Simulation summary

r²SCAN+rVV10 with HSE06 band edges run on Ba3As14 (space group P21/c), point defect Te(As), reduced coordinates (0.39, 0.56, 0.82), position 4e finished: unpaired electrons (charge +1) = 0.00, unpaired electrons (charge 0) = 1, unpaired electrons (charge -1) = 0.00
r²SCAN with HSE06 band edges run on ScGeSbO6 (space group P42nm), Ge on Sc's site (remark: further charges may be stable) finished: unpaired electrons (charge +1) = 0.00, unpaired electrons (charge 0) = 1